We ran rev-vdW-DF2 on NbAsP in Cm and found that its NbAs2–NbP2 mixing energy (C2/m endmembers as reference) is 20.34 meV atom⁻¹.